Computed values

Calculations on N2 Sc1 Ta1 (space group P6_3/mmc, #194) with HSE06 yield a calculated band gap of 0.2 eV.
Calculations on C1 Mo1 W1 (space group P3m1, #156) with WC yield a calculated band gap of 0.0 eV.
With PBEsol, we obtain for S1 Se1 Zn2 (space group P-4m2, #115) a calculated band gap of 1.6 eV.
Calculations on PtThO (space group P4/nmm) with HSE06 yield a calculated band gap of 0.3 eV.